Computed values

r²SCAN run on Sc3Pd3In2Sn intermetallic in Amm2, orthorhombic finished: distance to the convex hull = 0.0 meV per atom, cohesion energy = 4.45 eV atom⁻¹, density of states at the Fermi level = 0.45 per eV per atom, bare linear specific-heat coefficient γb = 9.63 mJ/(mol K²), density = 7.67 g/cm3, formation energy per atom including spin-orbit coupling = -0.846 eV atom⁻¹
r²SCAN run on praseodymium nickel phosphide Pr2Ni7P4 in Pmn21, orthorhombic finished: distance to the convex hull = 1 meV per atom, density of states at the Fermi level = 0.53 per eV per atom, bare linear specific-heat coefficient γb = 16.1 mJ/(mol K²), density = 7.38 g/cm3
PBEsol+DMFT run on samarium rhodium phosphide SmRhP in I41md, tetragonal finished: electronic specific-heat coefficient γ = 3.555 mJ/(mol K²)
GGA-PBEsol run on zirconium nitride ZrN in P63/mmc, hexagonal finished: entropy at 298.15 K = 34.58 J/(mol K); vs experiment: ZrN (Fm-3m): standard entropy = 38.86 J/(mol K) (298 K)
PBEsol+DMFT run on TaCuZn2 intermetallic, film with its surfaces parallel to the (110) planes, approximately 8 Å thick, with Co on the outermost Cu sites finished: electronic specific-heat coefficient γ = 23.820 mJ/(mol K²)
GGA-PBEsol run on Zr4Si4Se3S in I4mm finished: average linear CTE at 300 K = 8.185 ppm/K, heat-capacity-weighted average of the mode Grüneisen parameters at 300 K = 1.310, Cp (300 K) = 271.9 J/(mol K), entropy at 298.15 K = 310.2 J/(mol K)
r²SCAN run on calcium nickel platinum phosphide Ca2NiPtP2 in Pmc21, orthorhombic finished: distance to the convex hull = 7 meV per atom, cohesion energy = 4.70 eV atom⁻¹, density of states at the Fermi level = 0.10 per eV per atom, bare linear specific-heat coefficient γb = 1.44 mJ/(mol K²), density = 5.87 g/cm3, formation energy per atom including spin-orbit coupling = -1.145 eV atom⁻¹
r²SCAN run on Pd3InAl2 in P4/mmm finished: distance to the convex hull = 17 meV per atom, cohesion energy = 4.44 eV atom⁻¹, density of states at the Fermi level = 0.25 per eV per atom, bare linear specific-heat coefficient γb = 3.60 mJ/(mol K²), density = 8.83 g/cm3